Computed values

r2SCAN with HSE06's shift predicts that a-Si0.87Al0.13O1.36N0.384 (remark: a learned potential made the glass) has a computed Tauc optical gap of 5.637 eV and a real part of the refractive index at 633 nm of 1.625.
r2SCAN with HSE06's shift predicts that a-(Al2O3)0.504(SiO2)0.421(CaO)0.075 (remark: a learned potential made the glass) has a computed Tauc optical gap of 5.916 eV and a real part of the refractive index at 633 nm of 1.620.
r2SCAN with HSE06's shift gives amorphous Si18Ge13Se47Te22 (remark: a learned potential made the glass; this method failed a lab check: Tauc gap, between like materials) a computed Tauc optical gap of 1.145 eV.
r2SCAN with HSE06's shift predicts that amorphous Nb67Ta14Ga10Ti9 oxide (remark: a learned potential made the glass) has a computed Tauc optical gap of 4.323 eV and a real part of the refractive index at 633 nm of 2.068.
r2SCAN with HSE06's shift gives a-(HfO2)0.777(SiO2)0.093(ZrO2)0.093(Ta2O5)0.036 (remark: a learned potential made the glass) a computed Tauc optical gap of 5.216 eV and a real part of the refractive index at 633 nm of 2.069.